{"formula": "PdSnSe3", "sg": "C2/m", "xc": "r2SCAN+rVV10 and r2SCAN", "α_e": 0.221, "conduction-band polaron binding energy [meV]": 4.6, "polaron effective mass m*_p (electron) [m₀]": 0.33, "valence-band Fröhlich constant": 0.374, "stabilisation energy of the hole polaron [meV]": 8.2, "m* (hole polaron) [m₀]": 1.1}
{"formula": "CaPdPt₂O₆", "sg": "Cmmm", "xc": "r2SCAN meta-GGA", "α_e": 1.13, "conduction-band polaron binding energy [meV]": 50, "valence-band Fröhlich constant": 1.08, "stabilisation energy of the hole polaron [meV]": 47, "m* (hole polaron) [m₀]": 2.3, "mean LO phonon frequency ω_LO [meV]": 44}